[r2SCAN, of the electrons alone, at long wavelengths] Hf3HF11 (Ibam): index of refraction = 1.794, birefringence Δn = 0.428
[LDA] AlSb (F-43m): calculated bandgap energy = 1.2 eV [lab value: band gap 1.6 eV (sphalerite, 298 K)]